DFT results

Formula & Symmetry & Method & Volume-specific absorption cross-section σ_abs/V of a small sphere in H₂O (400–700 nm) [μm²/μm³] & Volume-specific absorption cross-section σ_abs/V of a small sphere in H₂O (700–1350 nm) [μm²/μm³] \\
\hline
Cu₆Zn₅Si & Cmmm, no. 65 & r2SCAN & 17 & 3.4 \\
Pt2Cu3 & R-3m & r2SCAN & 19 & 3.0 \\
Zr₄SnS₈ & R3̄m, no. 166 & r2SCAN & 7.7 & 10 \\
MgMoB₄ & P6/mmm, no. 191 & r2SCAN & 17 & 5.1 \\
La₄Mg₃In & R3̄m, no. 166 & r2SCAN & 18 & 4.6 \\
La5NiZn2 & Pbam & r2SCAN & 19 & 4.4 \\
ZrPd₁₂Sn₃ & P4/mmm, no. 123 & r2SCAN & 13 & 2.9 \\
La2RhPt3As4 & P-4m2 & r2SCAN & 16 & 7.1 \\
Ba₃Ag₂As₄ & C2/m, no. 12 & r2SCAN+rVV10 & 14 & 6.6 \\
VMnRu₂ & P4/mmm, no. 123 & r2SCAN & 7.5 & 2.5 \\
LaMgMnSi2 & I-4m2 & r2SCAN & 14 & 5.8 \\
ScRu₄ZnGa₂ & P4/mmm, no. 123 & r2SCAN & 16 & 6.9 \\